Calculated properties

* LaCu2GeSi [I4mm]: r²SCAN stiffness coefficient c11 196 GPa, stiffness coefficient c12 48.6 GPa, stiffness coefficient c13 78.4 GPa, stiffness coefficient c33 163 GPa, stiffness coefficient c44 80.0 GPa, stiffness coefficient c66 60.0 GPa
* magnesium tantalate [Pbcn], electrons: HSE06 with spin–orbit coupling peak thermoelectric power factor per relaxation time at 300 K 14 ×10¹⁰ W/(m K² s), peak thermoelectric power factor per relaxation time at 600 K 22 ×10¹⁰ W/(m K² s), peak thermoelectric power factor per relaxation time at 900 K 23 ×10¹⁰ W/(m K² s)
* ZrNiIn [P-62m]: r²SCAN DOS at EF 0.32 per eV per atom
* Gd2GeO5 [P21/c]: HSE06 calculated minimum direct band gap 5.63 eV